First-principles data

Q: What does r²SCAN + spin-orbit coupling give for N$_{2}$SeTe$_{2}$Y$_{4}$ (C2/m) (remark: The undoped crystal's own electrons and holes change the coefficient by 10 μV/K or more up to 10¹⁸ per cm³ at 600 K and up to 10¹⁹ at 900 K, and the second set's often at heavier doping and lower temperature too. Those values hang on the gap, and on giving electrons and holes the same relaxation time. r2SCAN usually makes a gap too narrow. HSE06 gives these bands a gap of 1.05 eV)?
A: The ratio of electrical conductivity to relaxation time along the highest-conductivity axis at 600 K without doping is 0.026 ×10¹⁸ per Ω m s, the ratio of electrical conductivity to relaxation time along the highest-conductivity axis at 900 K without doping is 0.45 ×10¹⁸ per Ω m s, the relaxation-time-normalized conductivity at 600 K (undoped, second-highest principal value) is 0.0034 ×10¹⁸ per Ω m s, the relaxation-time-normalized conductivity at 900 K (undoped, second-highest principal value) is 0.054 ×10¹⁸ per Ω m s, the undoped electrical conductivity over relaxation time along the third principal axis at 600 K is 0.0018 ×10¹⁸ per Ω m s and the undoped electrical conductivity over relaxation time along the third principal axis at 900 K is 0.030 ×10¹⁸ per Ω m s.

Q: What does r²SCAN + spin-orbit coupling give for AsGePZn (R3m) (remark: The undoped crystal's own electrons and holes change the coefficient by 10 μV/K or more up to 10²⁰ per cm³ at 300 K, up to 10²⁰ at 600 K and up to 10²⁰ at 900 K, and the second set's often at heavier doping and lower temperature too. Those values, of which some even have their sign reversed, hang on the overlap, and on giving electrons and holes the same relaxation time. r2SCAN can close a real gap. HSE06 gives these bands a gap of 0.04 eV)?
A: The undoped electrical conductivity over relaxation time along the a axis at 300 K is 4.8 ×10¹⁸ per Ω m s, the undoped electrical conductivity over relaxation time along the a axis at 600 K is 12 ×10¹⁸ per Ω m s, the undoped electrical conductivity over relaxation time along the a axis at 900 K is 21 ×10¹⁸ per Ω m s, the σ$_{c}$/τ (undoped, 300 K) is 2.7 ×10¹⁸ per Ω m s, the σ$_{c}$/τ (undoped, 600 K) is 6.8 ×10¹⁸ per Ω m s and the σ$_{c}$/τ (undoped, 900 K) is 11 ×10¹⁸ per Ω m s.

Task: estimate the HSE06 + spin-orbit coupling result for ordered Mg$_{0.5}$Hg$_{0.5}$Se$_{0.5}$S$_{0.5}$ (R3m).
Answer: undoped electrical conductivity over relaxation time along the a axis at 600 K 7.8e-05 ×10¹⁸ per Ω m s, undoped electrical conductivity over relaxation time along the a axis at 900 K 0.0054 ×10¹⁸ per Ω m s, σ$_{c}$/τ (undoped, 600 K) 4.3e-05 ×10¹⁸ per Ω m s and σ$_{c}$/τ (undoped, 900 K) 0.0032 ×10¹⁸ per Ω m s

Task: estimate the r²SCAN + spin-orbit coupling result for Si-III (remark: The undoped crystal's own electrons and holes change the coefficient by 10 μV/K or more up to 10²⁰ per cm³ at 300 K, up to 10²⁰ at 600 K and up to 10²⁰ at 900 K, and the second set's often at heavier doping and lower temperature too. Those values, of which some even have their sign reversed, hang on the overlap, and on giving electrons and holes the same relaxation time. r2SCAN can close a real gap. HSE06 gives these bands no gap).
Answer: σ/τ (undoped, 300 K) 7.0 ×10¹⁸ per Ω m s, σ/τ (undoped, 600 K) 10 ×10¹⁸ per Ω m s and σ/τ (undoped, 900 K) 15 ×10¹⁸ per Ω m s